Computed values

Formula & Space group & Functional & Remark & Result \\
\hline
RbSbO$_3$ & R-3 & optB86b-vdW & - & unit cell volume (hexagonal axes, 30 atoms) 503.1 Å³; volume per atom 16.77 Å³ \\
Ca$_2$GdIr & Cmcm & DFT-PBEsol & - & unit cell volume (16 atoms) 453.7 Å³; volume per atom 28.35 Å³ \\
Mo$_2$CoB$_2$ & Immm & DFT-r2SCAN & - & unit cell volume (Z = 2) 101.3 Å³; volume per atom 10.13 Å³ \\
CdTeI & C2/m & r2SCAN+rVV10 & - & unit cell volume (Z = 4) 445.4 Å³; volume per atom 37.12 Å³ \\
Th2Co14Ni3 & R-3m & DFT-r2SCAN & - & unit cell volume (hexagonal axes) 730.2 Å³; number of formula units Z 3; volume per atom 12.81 Å³ \\
Na$_2$BaCeBr$_8$ & P2/m & r2SCAN+rVV10 & - & unit cell volume (12 atoms) 420.5 Å³ \\
MoTa$_2$W$_3$ & Amm2 & PET-MAD-S 1.6 (machine-learned potential) & - & unit cell volume 198.3 Å³; number of formula units Z 2; volume per atom 16.52 Å³ \\
zinc-blende InAs & F-43m & PBE+D3(BJ) & - & unit cell volume (8 atoms) 230.4 Å³ \\
C15 TaV$_2$ & - & BLYP & - & unit cell volume (24 atoms) 373.2 Å³ \\
CuCd$_2$GaS$_4$ & Cm & WC & - & unit cell volume 348.9 Å³; number of formula units Z 2 \\
Zr$_3$Ge$_2$SiN$_8$ & Pm & PET-OMat-S (machine-learned potential) & - & unit cell volume 204.7 Å³; number of atoms in the cell 14 \\
GaAl$_2$N$_3$ & Immm & PET-MAD-S 1.6 (machine-learned potential) & - & unit cell volume (Z = 2) 103.4 Å³; volume per atom 8.615 Å³ \\
CeAuBi$_2$ & P4/nmm & r2SCAN+rVV10 & - & unit cell volume (Z = 2) 215.0 Å³ \\
SiGe & P-6m2 & DFT-r2SCAN & - & unit cell volume 257.5 Å³; number of atoms in the cell 12 \\
Sr$_2$RhH$_5$ & I4mm & DFT (LDA) & - & unit cell volume (Z = 2) 206.7 Å³ \\
InF3 & P-3m1 & PET-OMat-S+D3(BJ) (machine-learned potential) & - & unit cell volume 52.81 Å³; number of atoms in the cell 4 \\
CdI2-type FeBr2 & P-3m1 & rev-vdW-DF2 & - & unit cell volume 72.64 Å³; number of atoms in the cell 3; volume per atom 24.21 Å³ \\
Ta$_6$Mo$_5$Co & Immm & r2SCAN+rVV10 & - & unit cell volume (24 atoms) 386.3 Å³ \\
Hf$_2$GeS$_4$Se$_2$ & Cm & HSE06+D3(BJ) & - & unit cell volume 396.7 Å³; number of formula units Z 2; volume per atom 22.04 Å³ \\
VSn2O6 & C2/m & HISS & - & unit cell volume (18 atoms) 207.3 Å³ \\
zavaritskite (bismuth oxyfluoride) & - & DFT-HSE06 & - & unit cell volume (Z = 2) 91.04 Å³ \\
barium magnesium fluoride (BaMgF$_4$) & Cmcm & DFT-r2SCAN & - & unit cell volume 339.4 Å³; number of formula units Z 4 \\
barium sulfate (BaSO$_4$) & I4$_1$/amd & DFT-r2SCAN & - & unit cell volume (Z = 4) 346.1 Å³ \\
Ta$_4$Co$_7$Ge$_6$ & Im-3m & DFT-r2SCAN & doubtful & unit cell volume (Z = 2) 456.0 Å³; volume per atom 13.41 Å³ \\